First-principles data

When Li3GaN2 (Ia-3) is measured, the density is 3.35 g/cm³ (cubic, experimental, not X-ray density). Li₃GaN₂ [Ia-3, No. 206] was studied in r²SCAN, where its energy above the hull (EAH) equals 0.0 meV/atom, its cohesive energy Ec equals 3.52 eV per atom and its theoretical density equals 3.61 g/cm³. NiMn₅Cl₁₂ [C2/m, No. 12] was studied in r²SCAN+U+rVV10, where its energy above the hull (EAH) equals 5 meV/atom and its theoretical density equals 3.13 g/cm³. Fr2MnI4 [P21/m] was studied in r²SCAN+U+rVV10, where its energy above the hull (EAH) equals 10 meV/atom, its theoretical density equals 5.01 g/cm³ and its spin-orbit-corrected formation energy per atom equals -1.362 eV per atom. NaCmTiO₄ [P4/nmm, No. 129] was studied in r²SCAN, where its energy above the hull (EAH) equals 6 meV/atom, its cohesive energy Ec equals 6.14 eV per atom, its theoretical density equals 7.08 g/cm³, its total moment μ_tot equals 0.00 μB per formula unit and its spin-orbit-corrected formation energy per atom equals -3.140 eV per atom.